Computed values

Formula, Symmetry, System, observed, Functional, Remark, Result
Ba3GaSn3, C2/m, -, -, r²SCAN, -, electric field gradient V_zz at Ga -1.65 ×10²¹ V/m²; EFG asymmetry parameter η at the Ga site 0.01; size of the Ga NMR quadrupolar coupling C_Q 6.81 MHz; highest nuclear quadrupole resonance frequency of gallium 3.40 MHz
Ca2OS, I-42d, -, -, PBEsol, -, volume per atom 20.0 Å³ per atom
costibite cobalt sulfoantimonide, -, negative charge carriers (e⁻), -, r2SCAN + SOC, "The undoped crystal's own electrons and holes change the coefficient by 10 μV/K or more up to 10²⁰ per cm³ at 300 K, up to 10²⁰ at 600 K and up to 10²¹ at 900 K, and the second set's often at heavier doping and lower temperature too. Those values, of which some even have their sign reversed, hang on the overlap, and on giving electrons and holes the same relaxation time. r2SCAN can close a real gap. HSE06 gives these bands a gap of 0.58 eV", maximum power factor divided by relaxation time at room temperature 8.1 ×10¹⁰ W/(m K² s); maximum power factor divided by relaxation time at 600 K 32 ×10¹⁰ W/(m K² s); maximum power factor divided by relaxation time at 900 K 55 ×10¹⁰ W/(m K² s)
Pd(111)/Al2O3(01−12) (corundum structure), -, -, "Pd on Al2O3 (α): work of adhesion = 1.52 J/m² ((0001) face, liquid metal, in vacuum, sessile drop contact angle)", r2SCAN+rVV10, this method failed a lab check: a work of adhesion's change between two substrates, interfacial work of separation 1.38 J/m²; adhesion work (no more than twice the surface energy of the metal) 1.38 J/m²; contact angle 106 deg
Sr3Cu2O5, Immm, -, -, r²SCAN, -, closest Cu–O contact distance 1.95 angstrom; closest Sr–O contact distance 2.52 angstrom
LaNi2NO5, C2/m, -, -, r2SCAN+U, the magnetic order is undecided, largest atom-resolved magnetic moment 1.65 μB; saturation magnetisation μ_0M_s 0.00 T; spin polarization ratio at the Fermi energy (absolute value) 0.00 %; energetic preference for ferromagnetism over the lowest-lying alternative ordering -25 meV per magnetic atom
zinc-blende cobalt mononitride, -, 12 GPa, -, vdW-DF, -, calculated VBM–CBM gap 0.00 eV
NH4FeCl3, P1, -, -, r2SCAN+U+rVV10, -, energy separation to the next valence band of the same spin 0.53 eV
YPt4CuGa2, P4/mmm, lattice fixed to that of YRh4CuGa2, -, r2SCAN+SOC, -, electronic density of states near the Fermi level (within about 0.2 eV) 0.518 states/eV per atom
Pb5Zr4TiO15 (PZT 80/20), Cm, "vacant O site, 4b position, fractional coordinates 0.16, 0.24, 0.12", -, HSE06, further charges may be stable, transition level (0/2+) above E_v 3.01 eV; transition level (0/2+) below E_c 0.99 eV
BaLaTe2, P63/mmc, -, -, r2SCAN+rVV10, -, size of the La NMR quadrupolar coupling C_Q 2.10 MHz; highest nuclear quadrupole resonance frequency of lanthanum 0.450 MHz; electric field gradient V_zz at Te -0.59 ×10²¹ V/m²; EFG asymmetry parameter η at the Te site 0.00
CaLaMg, P4/nmm, -, -, r²SCAN, -, imaginary part of the interband dielectric function at 0.5 eV 80; imaginary part of the interband dielectric function at 0.75 eV 61; imaginary part of the interband dielectric function at 1 eV 39; imaginary part of the interband dielectric function at 1.25 eV 28; imaginary part of the interband dielectric function at 1.5 eV 19; imaginary part of the interband dielectric function at 2 eV 13
Ca2AuIn8, P4/mmm, -, -, r²SCAN, "metallic, and in good metals electrons carry most of the heat", bulk-to-shear modulus ratio 2.42; speed of longitudinal sound waves 3.22 km s⁻¹; speed of sound (transverse waves) 1.66 km s⁻¹; average sound velocity 1.86 km s⁻¹; T_Debye 189 K; minimum lattice thermal conductivity 0.42 W/m-K
Ti5Zn4Ga, P4/mmm, -, -, r²SCAN, -, fractional change in magnetic moment per fractional change in volume 0.74; hydrostatic bulk modulus 117 GPa
Na2TlNbO4, I-42m, (110)-plane biaxial strain: -1%, -, HSE06, -, volume per atom 16.8 Å³ per atom
Sr2Rh5Bi4, Fmmm, -, -, r²SCAN, -, unscreened Drude plasma energy 3.05 eV; minimum Drude plasma frequency over polarization directions 2.01 eV; lowest plasmon energy 13.16 eV; fraction of incident sunlight absorbed by an opaque specimen 47 %; visible light transmittance of a 10 nm film 31 %; spectral extent of optical hyperbolicity 0.00 eV
LaY3Co, C2/m, -, -, r²SCAN, -, electric field gradient V_zz at La 19.8 ×10²¹ V/m²; EFG asymmetry parameter η at the La site 0.12; size of the La NMR quadrupolar coupling C_Q 98.6 MHz; highest nuclear quadrupole resonance frequency of lanthanum 21.1 MHz; electric field gradient V_zz at Co -12.3 ×10²¹ V/m²; EFG asymmetry parameter η at the Co site 0.79
zinc-blende GeSi, F-43m, "Cr interstitial defect, at the defect's most favorable μ limit", -, r2SCAN with HSE06 band edges, -, formation energy (E_F = E_g/2) 2.79 eV
Cr2WCo5, Cmmm, -, -, PBEsol, -, minimum optical phonon frequency ω_min at the Γ point (imaginary modes negative) 138.1 cm^-1
MgHg3Te4, Pmn21, -, -, r2SCAN+rVV10 and r2SCAN, -, stiffness coefficient c44 10.5 GPa; stiffness coefficient c55 10.5 GPa; stiffness coefficient c66 11.2 GPa
BaAl2As2, P21/c, -, -, HSE06, -, high-frequency dielectric constant ε_∞ 9.89; refr. index 3.14; linear birefringence 0.308; below-gap reflectance 0.268; electronic polarisability 23.0 Å³ per formula unit
Mg2Ni, Fddd, -, -, r²SCAN, -, reflectance at 450 nm 66 %; reflectance at 550 nm 56 %; reflectance at 633 nm 55 %; reflectance at 650 nm 56 %
C6H10N4O, P-1, 1 GPa, -, r²SCAN, doubtful, harmonic mean of the directional hole effective masses 4.191 mₑ
Ti6MoIr5, Cmmm, -, -, r²SCAN, -, ΔE_f -0.87 eV atom⁻¹
ScRhCd4, F-43m, -, -, PET-OMAD-S (machine-learned potential), -, volume per atom 18.8 Å³ per atom
SrMgAg, Pnma, -, -, r²SCAN, -, stiffness coefficient c44 21.0 GPa; stiffness coefficient c55 14.0 GPa; stiffness coefficient c66 20.4 GPa
NaSmSe2, R-3m, Mg on Sm's site, -, r2SCAN+rVV10 with HSE06 band edges, 4f levels left out, acceptor level (−/0) above E_v 0.39 eV; acceptor level (−/0) below E_c 2.15 eV
CuAuIn2Se4, I-42m, electrons, -, r2SCAN + SOC, "The undoped crystal's own electrons and holes change the coefficient by 10 μV/K or more up to 10¹⁸ per cm³ at 300 K, up to 10¹⁹ at 600 K and up to 10¹⁹ at 900 K, and the second set's often at heavier doping and lower temperature too. Those values hang on the gap, and on giving electrons and holes the same relaxation time. r2SCAN usually makes a gap too narrow. HSE06 gives these bands a gap of 0.22 eV", Seebeck coefficient α for a doping density of 1e+18/cm³ at 600 K -33 μV K⁻¹; Seebeck coefficient α for a doping density of 1e+19/cm³ at 600 K -63 μV K⁻¹; Seebeck coefficient α for a doping density of 1e+20/cm³ at 600 K -59 μV K⁻¹
EuLuCuTe3, Cmcm, -, -, r2SCAN+rVV10, -, effective density of states for holes at room temperature 4.1e+20 cm⁻³; energy separation to the next valence band of the same spin 0.00 eV; energy distance to the opposite-spin VBM 0.55 eV
ThRhGa, P-62m, "(10-10) surface, ending in Th over Rh", -, r²SCAN, -, outward relaxation of surface Th atoms relative to the slab center -0.23 angstrom
CaPdSi, P213, -, -, r²SCAN, -, reflectance at 450 nm 55 %; reflectance at 550 nm 52 %; reflectance at 633 nm 53 %; reflectance at 650 nm 53 %
CaThV2O8, C2/c, -, -, r2SCAN+U, -, magnetization M 0.00 Bohr magnetons per atom